orthorhombic Cs2Ba3(P2O7)2 [No. 19], geometry optimized with r2SCAN; TASK; theoretical least direct gap 7.80 eV
rhombohedral CdIn4Sb4S [No. 160]; r²SCAN+rVV10; sunlight absorbed by an opaque piece 63 %; daylight through a 10 nm film 33 %; width of hyperbolic range 0.00 eV; mean interband ε2 from 800 to 2500 nm 2.3
triclinic Na2CeCuCl8 [No. 2]; r²SCAN+rVV10; theoretical least direct gap 1.04 eV
Sr2WN3 [P-1]; r²SCAN+SOC; valence spin splitting 0.00 meV; valence spin splitting coefficient α 0.00 eV Å; conduction spin splitting 0.00 meV; conduction spin splitting coefficient α 0.00 eV Å
monoclinic CaAl2O4 [No. 11]; HSE06; scattering efficiency of the strongest Raman line above 50 cm⁻¹ in HSE06 7.3 10⁻⁹ per cm and steradian; scattering efficiency of all the Raman lines above 50 cm⁻¹, longitudinal ones aside, in HSE06 48.0 10⁻⁹ per cm and steradian; share of the strongest Raman line in the spectrum's area, in HSE06 15 %; highest vibration at Γ, without the longitudinal shift, in HSE06 751 cm⁻¹
monoclinic Yb2IrGe2 [No. 12]; r2SCAN; colour CIELAB (L*) 72; colour CIELAB (a*) 4; colour CIELAB (b*) 2; colour CIELAB (C*) 4
orthorhombic BaPd (010) deposited on tetragonal InGaSb2 (001) [zincblende (100)]; r²SCAN+rVV10 with HSE06 band edges (remark: this method failed a lab check: a barrier's change between two metals on one substrate); electron barrier 0.11 eV; hole barrier 0.00 eV
BaAlP2O8 [P-3m1], neutral O vacancy (4-fold site), 36-atom cell, from the pure elements; mBEEF (remark: doubtful: it includes the strain energy of another functional's geometry); formation energy 0.66 eV
trigonal IrAg2CuAl4 [No. 156], uniaxial strain ∥ [11-20]: +1.6%; r2SCAN; density of states within about 0.2 eV of the Fermi level 0.226 states/eV per atom; energy relative to the unstrained cell 1.850 meV/atom; uniaxial stress, positive in tension 2.247 GPa
rhombohedral HfSe2 [No. 166]; r²SCAN+SOC (remark: The undoped crystal's own electrons and holes change the coefficient by 10 μV/K or more up to 10¹⁸ per cm³ at 600 K and up to 10¹⁹ at 900 K, and the second set's often at heavier doping and lower temperature too. Those values hang on the gap, and on giving electrons and holes the same relaxation time. r2SCAN usually makes a gap too narrow. HSE06 gives these bands a gap of 0.83 eV); undoped Seebeck coefficient (300 K) 93 μV/K; undoped Seebeck coefficient (600 K) -13 μV/K; undoped Seebeck coefficient (900 K) -46 μV/K
rhombohedral Ca2Pd3Sb [No. 166]; HISS+SOC; density of states within about 0.2 eV of the Fermi level 0.447 states/eV per atom
orthorhombic Rb4I3Br [No. 65]; r²SCAN shifted to the HSE06 gap+SOC; onset of direct absorption at 1 per μm 4.65 eV; theoretical onset above band gap 0.06 eV; onset of direct absorption at 10 per μm 5.69 eV; direct absorption at 589 nm 0.00 per μm; efficiency of an ideal solar cell 0.5 μm thick by direct absorption 0.0 %
tetragonal LaZnAs2 [No. 129]; r2SCAN; wavelength (dip in reflectance) 630 nm; reflectance (dip in reflectance) 29 %
trigonal Sn3Te2Se [No. 164]; r²SCAN+rVV10; bulk modulus 50 GPa
DyPtSn [P-62m]; r2SCAN; nearest neighbours (Pt–Sn) 2.78 Å; nearest neighbours (Dy–Pt) 3.02 Å
rhombohedral Na2LiBiBr6 [No. 146]; r²SCAN+rVV10; electron density of states mass 1.6 m_e; effective density of conduction states at 300 K 5e+19 per cm³; distance to the next conduction band 0.31 eV; hole mass 4.0 m_e; hole density of states mass 13 m_e; effective density of valence states at 300 K 1.1e+21 per cm³